Simulation summary

crystal, space group, case, theory, remark, cleaving energy [J/m²]
2H-VS2, #194, "ultrathin sheet, 3 layers thick", PBE+D3(BJ), -, 0.58
MoReS3Se, #6, "ultrathin sheet, number of layers: 1", r²SCAN+D3(BJ), -, 0.48
CaSnF2I2, #99, "ultrathin sheet, 2 layers thick", DFT-LDA, -, 0.18
2H-SnS2, P-3m1, "sheet, 4 layers", PET-OMat-S+D3(BJ) (machine-learned potential), -, 0.33
TiSn2S6, #12, "ultrathin sheet, number of layers: 1", PET-MAD-S 1.6+D3(BJ) (machine-learned potential), -, 0.34
WS2, #194, "ultrathin sheet, 3 layers thick", MS2, doubtful: it includes the strain energy of another functional's geometry, -0.07
WSSe, #160, "ultrathin sheet, 3 layers thick", PET-MAD-S 1.6+D3(BJ) (machine-learned potential), -, 0.53
MoWTe4, C2/m, "sheet, 4 layers", r²SCAN+rVV10, -, 0.38